Ca3(BO3)2 (R-3c) by r2SCAN => slope of ω(P) for the highest-energy phonon 3.6 cm-1/GPa, mode Grüneisen parameter γ(ω_max) 0.25, minimum mode Grüneisen parameter γ_min (ω ≥ 50 cm-1) -0.26, bulk modulus B 86 GPa
Zn2SnSiAs4 (I-4) by r2SCAN => slope of ω(P) for the highest-energy phonon 6.9 cm-1/GPa, mode Grüneisen parameter γ(ω_max) 1.26, minimum mode Grüneisen parameter γ_min (ω ≥ 50 cm-1) -1.1, bulk modulus B 69 GPa